Simulation summary

1. Al2AuAgTe4 in I-4, 300 K: r2SCAN+rVV10 frequency below which heat is carried (50%) 32 cm-1, frequency below which heat is carried (90%) 87 cm-1
2. Fe2Se3O12 in R-3, 300 K: r2SCAN+U frequency below which heat is carried (50%) 48 cm-1, frequency below which heat is carried (90%) 204 cm-1
3. InMg2PN4 in Pmn21, 300 K: r2SCAN meta-GGA frequency below which heat is carried (50%) 60 cm-1, frequency below which heat is carried (90%) 200 cm-1
4. Sr6N2Te3 in I4/mmm, at 600 K: r2SCAN+rVV10 frequency below which heat is carried (50%) 53 cm-1, frequency below which heat is carried (90%) 323 cm-1